Computed values

Q: What does r²SCAN+D3(BJ) give for Mo₂SSe₃ (space group P2₁/m, monoclinic)?
A: The unit-cell volume is 238.3 Å³ and the number of atoms in the cell is 12.

Q: What does DFT-r2SCAN give for LiCu6 (space group R-3)?
A: The unit-cell volume (hexagonal axes) is 242.1 Å³ and the number of atoms in the cell is 21.

Task: estimate the DFT-PBEsol result for Si2GeGa (space group Cm).
Answer: unit cell volume 150.0 Å³, number of atoms in the cell 8 and volume per atom 18.75 Å³

Q: What does vdW-DF-cx give for rock-salt HfN (space group Fm-3m)?
A: The cell volume V is 92.10 Å³ and the number of atoms in the cell is 8.

Q: What does MACE-MPA-0 (machine-learned potential) give for SnPbSb₂O₄Cl₂ (space group Amm2, orthorhombic)?
A: The conventional cell volume is 391.2 Å³, the number of atoms in the cell is 20 and the volume per atom is 19.56 Å³.

Q: What does DFT-r2SCAN give for MgCrN₂ (space group P6₃/mmc, hexagonal)?
A: The cell volume V is 69.36 Å³ and the number of atoms in the cell is 8.

Task: estimate the DFT-PBEsol result for Co₄Ru₃Ni (space group P-4m2, tetragonal).
Answer: unit cell volume 91.29 Å³ and number of atoms in the cell 8

Q: What does DFT-PBEsol give for Ca₃Sb₂ (space group P-3m1, trigonal)?
A: The volume of the unit cell is 159.2 Å³, the number of atoms in the cell is 5 and the volume per atom is 31.83 Å³.

Q: What does DFT-PBEsol give for InAl₂P₃ (space group P3m1, trigonal)?
A: The unit cell volume (Z = 1) is 132.1 Å³.

Q: What does PET-OMATPES (a learned potential that was trained on r²SCAN), at its own relaxed structure and not DFT's give for L12 Fe3Pt (space group Pm-3m)?
A: The volume of the unit cell is 52.40 Å³ and the number of atoms in the cell is 4.

Q: What does DFT-r2SCAN give for Ge₄Si₉C (space group Cm, monoclinic)?
A: The unit-cell volume (Z = 2) is 534.3 Å³.

Q: What does PET-OMat-S (machine-learned potential) give for L12 Fe₃Ni?
A: The unit cell volume is 41.78 Å³ and the number of atoms in the cell is 4.